DFT results

crystal & space group & functional & result \\
\hline
Li$_2$BiSbO$_4$ & #10 & r2SCAN & volume of the conventional unit cell 104.3 Å³; number of atoms in the cell 8 \\
LiNbIrAl & P4/nmm & SevenNet-0 (machine-learned potential) & volume of the conventional unit cell (8 atoms) 115.7 Å³ \\